1. MgBiNaCl$_{6}$ in P$\bar{3}$1c: r²SCAN+rVV10 6s orbital population per Bi atom (occupied states) 2.0, band center ε_6s − E$_{VBM}$ of occupied Bi states -8.63 eV, 6p orbital population per Bi atom (occupied states) 1.8, 3p orbital population per Cl atom (occupied states) 5.6, band center ε_3p − E$_{VBM}$ of occupied Cl states -1.67 eV
2. Ga$_{2}$Pt$_{4}$Y$_{3}$ in C2/m: r2SCAN 4d orbital population per Y atom (occupied states) 1.9, barycentre of the filled part of the Y 4d band referenced to the Fermi energy -2.83 eV, 5d orbital population per Pt atom (occupied states) 9.0, barycentre of the filled part of the Pt 5d band referenced to the Fermi energy -3.69 eV, 4s orbital population per Ga atom (occupied states) 1.2, barycentre of the filled part of the Ga 4s band referenced to the Fermi energy -7.13 eV
3. Pt$_{4}$RuTa$_{5}$ in P4/mmm: r2SCAN 5d orbital population per Ta atom (occupied states) 4.0, barycentre of the filled part of the Ta 5d band referenced to the Fermi energy -2.76 eV, 4d orbital population per Ru atom (occupied states) 7.3, barycentre of the filled part of the Ru 4d band referenced to the Fermi energy -2.70 eV, 5d orbital population per Pt atom (occupied states) 8.8, barycentre of the filled part of the Pt 5d band referenced to the Fermi energy -4.39 eV
4. AgPdF3 in P21/m: r2SCAN 4d orbital population per Ag atom (occupied states) 9.9, band center ε_4d − E$_{VBM}$ of occupied Ag states -1.60 eV, 4d orbital population per Pd atom (occupied states) 8.4, band center ε_4d − E$_{VBM}$ of occupied Pd states -2.33 eV, 2p orbital population per F atom (occupied states) 5.6, band center ε_2p − E$_{VBM}$ of occupied F states -4.81 eV